Within r2SCAN with HSE06 band edges, clinopyroxene ZnSiO3 in C2/c (remark: only lower bounds) is found to have a n type limit below conduction band of 0.71 eV.

palladium thiophosphate (Pd3P2S8) in P-3m1 was studied in r2SCAN+rVV10 with HSE06 band edges, where its n type limit below conduction band equals 0.22 eV.